Task: estimate the GFN1-xTB (tight binding) result for Ga3PAs2 (space group Cm).
Answer: cell volume (Z = 4) 563.2 Å³ and volume per atom 23.47 Å³

Q: What does PET-OMAD-S (machine-learned potential) give for rhombohedral Ti2GaC (space group R3m, rhombohedral)?
A: The cell volume (hexagonal axes, Z = 3) is 160.4 Å³.

Task: estimate the DFT (LDA) result for rhombohedral Ta2MoN3 (space group R32, rhombohedral).
Answer: cell volume (hexagonal axes, Z = 3) 184.0 Å³

Q: What does DFT (PBEsol) give for cubic Al3GaP4 (space group P-43m, cubic)?
A: The cell volume is 163.1 Å³ and the number of formula units Z is 1.